Simulation summary

1. NiIrGe2 (Pmn21, No. 31): r2SCAN volume 14.6 Å³ per atom